First-principles data

rhombohedral KZn2O(BO3) in R3
functional: r²SCAN
magnetic moment: 0.00 μB per formula unit

hexagonal manganese antimonide (MnSb) in P63/mmc
functional: PBEsol
magnetic moment: 2.86 μB/formula unit

tetragonal Fe4Pt4Ni in I4/mmm
functional: PBEsol
net magnetic moment: 13.29 μB per formula unit

monoclinic Ti5Si3Te in C2/c
functional: r²SCAN
magnetic moment per formula unit: 0.00 μB

Sr7Ag24AuF48 in Cmm2
functional: r²SCAN
remark: the magnetic order is undecided
magnetic moment: 7.00 μB per formula unit

hexagonal Mg2Zr3Pd3 in P63/mcm
functional: r²SCAN
total magnetic moment: 0.00 μB/formula unit

tetragonal RhSnSbO6 in P42nm
functional: r²SCAN
magnetic moment: 0.00 μB per formula unit

cubic CaPtGe in P213
functional: PBEsol
net magnetic moment: 0.00 μB/formula unit

In3AsSe6 in Cm
functional: HSE06+D3
magnetic moment: 0.00 μB per formula unit

tetragonal Li2CuSbS4 in I-42m
functional: r²SCAN+rVV10
net magnetic moment: 0.00 μB per formula unit

rhombohedral Be3Si4CN6 in R3
functional: r²SCAN
total spin moment: 0.00 μB per formula unit

spinel MnIn2O4
functional: PBEsol
magnetic moment per formula unit: 0.00 μB

In3NbS2 in P-6m2
functional: r²SCAN+rVV10
net moment m per formula unit: 0.00 μ_B

KAuSe in Pmma
functional: r²SCAN+rVV10
total magnetic moment per formula unit: 0.00 μB

tetragonal NpIr2Ge2 in I4/mmm
functional: r²SCAN
remark: other calculations of this phase find no net moment
net moment: 4.22 μB/formula unit

hexagonal potassium hexafluoromanganate(IV)
functional: r²SCAN+U
remark: the magnetic order is undecided
magnetic moment: 3.00 μB/formula unit

HfZrSi2Se2 in P4mm
functional: r²SCAN
total magnetic moment: 0.00 μB per formula unit

GeTi2VO8 in Cmm2
functional: revPBE
remark: another spin order may be lower
total spin moment: 0.99 μB per formula unit

tetragonal BaSrRu2O6 in P4/mmm
functional: BLYP
magnetic moment: 3.89 μB per formula unit

Y2OsGa3 in P63/mmc
functional: r²SCAN
total magnetic moment per formula unit: 0.00 μB

Sr4PtCu3 in Pmm2
functional: r²SCAN
magnetic moment per formula unit: 0.00 μB

trigonal CrGa2Se4 in P-3m1
functional: TM
net moment per formula unit: 3.75 μB

Ba2FeI6 in Fm-3m
functional: PBE
remark: another spin order may be lower
magnetic moment: 4.00 μB/formula unit

tetragonal Sn3Ge2 in I-4
functional: r²SCAN
total moment μ_tot: 0.00 μB per formula unit

monoclinic lithium nickel oxide (LiNiO2) in C2/m
functional: r²SCAN+U+rVV10
total magnetic moment: 0.00 μB per formula unit

rhombohedral Na2MoBr6 in R-3
functional: PBEsol+SOC
total spin moment: 1.99 μB per formula unit

tetragonal Ni4Cu3 in I4/mmm
functional: PBEsol
remark: other calculations of this phase find no net moment
total spin moment per formula unit: 1.72 μB

BaAs2P in C2/m
functional: r²SCAN+rVV10
total spin moment: 0.00 μB per formula unit

orthorhombic Hf3Zr2MnGaSb2 in Amm2
functional: rev-vdW-DF2
remark: another spin order may be lower
net moment: 3.18 μB/formula unit

trigonal B13C3N12 in P-3m1
functional: r²SCANh
total moment μ_tot: 0.00 μB per formula unit

trigonal Li3Sc3Pd2Sn3 in P3m1
functional: r²SCAN
magnetic moment: 0.00 μB per formula unit

tetragonal Sc2VIr5B2 in P4/mbm
functional: r²SCAN
net moment: 0.00 μB/formula unit